Simulation summary

diamond-cubic germanium, P_Ge–In_Ge complex
functional: r²SCAN
Eb for In_Ge^- + P_Ge^+ -> (In_Ge-P_Ge)^0 (> 0 is attractive): 0.69 eV

monoclinic HfO2 in P21/c, Al on Hf's site next to Y on Hf's site
functional: PBE0
Eb for Al_Hf^- + Y_Hf^- -> (Al_Hf-Y_Hf)^2- (> 0 is attractive): 0.08 eV

beta-silicon nitride, Si_N–Ge_Si complex
functional: HSE06
remark: Ge_Si–Si_N(+1) can rearrange into a lower defect; the host may rearrange around Ge_Si–Si_N(+1); Ge_Si–Si_N can rearrange into a lower defect
Eb for Ge_Si^0 + Si_N^+ -> (Ge_Si-Si_N)^+ (> 0 is attractive): 0.68 eV

α-alumina, C_O–C_Al complex
functional: PBE0
remark: the host may rearrange around C_Al–C_O(+4); a level of C_Al–C_O may be missing
Eb for C_Al^+ + C_O^3+ -> (C_Al-C_O)^4+ (> 0 is attractive): 3.13 eV

diamond cubic silicon, Zn_Si–Sn_Si complex
functional: HSE06
Eb for Sn_Si^0 + Zn_Si^0 -> (Sn_Si-Zn_Si)^0 (> 0 is attractive): 0.43 eV
Eb for Sn_Si^0 + Zn_Si^- -> (Sn_Si-Zn_Si)^- (> 0 is attractive): 0.30 eV
Eb for Sn_Si^0 + Zn_Si^2- -> (Sn_Si-Zn_Si)^2- (> 0 is attractive): 0.00 eV

beta-Ga2O3 in C2/m, C on O's site next to interstitial H
functional: PBE0
Eb for C_O^0 + H_i^+ -> (C_O-H_i)^+ (> 0 is attractive): 0.11 eV
Eb for C_O^2- + H_i^+ -> (C_O-H_i)^- (> 0 is attractive): 2.53 eV

ordered Hf0.5Zr0.5O2 in No. 7, La_Hf–Ga_Hf complex, chemically ordered alloy
functional: HSE06
remark: the host may rearrange around Ga_Hf–La_Hf(+1); a lower state of Ga_Hf–La_Hf(+1) may be missing; the host may rearrange around La_Hf(+1)
Eb for Ga_Hf^0 + La_Hf^+ -> (Ga_Hf-La_Hf)^+ (> 0 is attractive): 1.59 eV

4H-silicon carbide, N_i–P_Si complex
functional: HSE06
remark: N_i can rearrange into a lower defect
Eb for P_Si^+ + N_i^+ -> (P_Si-N_i)^2+ (> 0 is attractive): -0.25 eV
Eb for P_Si^+ + N_i^0 -> (P_Si-N_i)^+ (> 0 is attractive): 0.50 eV
Eb for P_Si^+ + N_i^- -> (P_Si-N_i)^0 (> 0 is attractive): 1.03 eV

monoclinic ZrO2 in P21/c, Ge on Zr's site next to Sr on Zr's site
functional: HSE06
remark: the host may rearrange around Ge_Zr–Sr_Zr(+1); a lower state of Ge_Zr–Sr_Zr(+1) may be missing; the host may rearrange around Sr_Zr(0)
Eb for Ge_Zr^+ + Sr_Zr^0 -> (Ge_Zr-Sr_Zr)^+ (> 0 is attractive): 1.12 eV